We ran r2SCAN+rVV10 on VW₄S₈Cl₂ [#156] and found that its volume of the conventional unit cell (15 atoms) is 276.6 Å³.